formula  space group  case  functional  result
LuInOSe2  P4/nmm  on the lattice of LaInOSe2  HSE06  calculated lowest direct band-gap energy E_dir 1.502 eV
SnBeP₂  Pna2₁, No. 33  -  r2SCAN+rVV10  crystallographic density Dx 3.99 g cm⁻³; energy above the convex hull of competing phases 7 meV atom⁻¹; cohesive energy 3.90 eV atom⁻¹